Li4HF3 in Pm-3m, no. 221 by WC -> cell volume V (Z = 1) 65.45 Å³
MgNiGe in Pnma, no. 62 by r2SCAN -> volume of the conventional unit cell (12 atoms) 179.4 Å³
LuScN2 in Cmmm, no. 65 by r2SCAN -> cell volume (24 atoms) 296.4 Å³, volume per atom 12.35 Å³
BaMg2Bi2 in I4/mmm, no. 139 by PET-OMAD-S (machine-learned potential) -> unit-cell volume 315.5 Å³, number of formula units Z 2, volume per atom 31.55 Å³
IrAl3 in P-3m1 by SG4 -> unit cell volume 60.39 Å³, number of atoms in the cell 4
LaSnSbO6 in Pna21 by r²SCAN+rVV10 -> unit cell volume (Z = 4) 473.0 Å³
CaY2Te3 in Immm, no. 71 by r²SCAN+rVV10 -> unit cell volume 355.2 Å³, number of atoms in the cell 12
CdZn3Te4 in R3m, no. 160 by AM05 -> volume of the unit cell (hexagonal axes) 714.4 Å³, number of formula units Z 3